Computed values

r²SCAN+rVV10 run on chalcopyrite CuAlS2 finished: max. principal κ_L (300 K, BTE, r2SCAN) = 7.71 W m-1 K-1
r²SCAN+rVV10 run on Rb7NbBi2Sb2 [Pmn21, No. 31] finished: max. principal κ_L (300 K, BTE, r2SCAN) = 0.31 W m-1 K-1